Simulation summary

DFT (r2SCAN) run on Co-Ni compound Co₃Ni₁₃ (Amm2, No. 38) finished: site magnetic moment (max.) = 2.04 Bohr magnetons, magnetization = 1.04 T, unsigned degree of spin polarisation at E_F = 79 %, energy change from FM to the most stable non-FM ordering = 59 meV per magnetic atom
DFT (r2SCAN) run on Ca₄Mn₄Sn₃Sb (calcium manganese tin antimonide) (P4mm, No. 99) finished: site magnetic moment (max.) = 4.10 Bohr magnetons, magnetization = 0.00 T, unsigned degree of spin polarisation at E_F = 0.00 %, energy change from FM to the most stable non-FM ordering = -146 meV per magnetic atom
r2SCAN+U run on Li₂SnV₂O₆ (lithium tin vanadium oxide) (Pnma, No. 62) finished: site magnetic moment (max.) = 1.52 Bohr magnetons, magnetization = 0.00 T, energy change from FM to the most stable non-FM ordering = -34 meV per magnetic atom
DFT (r2SCAN) run on Gd₆WO₁₂ (gadolinium tungsten oxide) (R3̄, No. 148) finished: site magnetic moment (max.) = 6.83 Bohr magnetons, magnetization = 0.00 T, energy change from FM to the most stable non-FM ordering = -5 meV per magnetic atom
r2SCAN+U run on AgMnSbO4F2 (P21/c) finished: site magnetic moment (max.) = 2.63 Bohr magnetons, magnetization = 0.00 T, energy change from FM to the most stable non-FM ordering = -4 meV per magnetic atom
DFT (r2SCAN) run on vanadium(IV) oxide (C2/c, No. 15) (remark: the magnetic order is undecided) finished: site magnetic moment (max.) = 1.44 Bohr magnetons, magnetization = 0.33 T, energy change from FM to the most stable non-FM ordering = 3 meV per magnetic atom
DFT (r2SCAN) run on FeNi2Sn3 (Cmmm) finished: site magnetic moment (max.) = 2.42 Bohr magnetons, magnetization = 0.00 T, unsigned degree of spin polarisation at E_F = 0.00 %, energy change from FM to the most stable non-FM ordering = -103.9 meV per magnetic atom
DFT (r2SCAN) run on Sr₆(O₂)₇ (C2/m, No. 12) (remark: the magnetic order is undecided) finished: site magnetic moment (max.) = 0.57 Bohr magnetons, magnetization = 0.00 T, energy change from FM to the most stable non-FM ordering = -2 meV per magnetic atom